First-principles data

As2 Sb4 Se1 Te2 in P3̄m1 by r2SCAN+rVV10 => Wulff-shape surface energy Σγ_hkl A_hkl/ΣA_hkl 0.34 J m-2, proportion of the equilibrium particle surface occupied by the dominant facet type 48 %, flatness of the equilibrium crystal shape 2.25, elongation of the equilibrium crystal shape 1, particle sphericity from the Wulff construction 0.83, formation energy of a 5-nanometer particle 0.005 eV atom⁻¹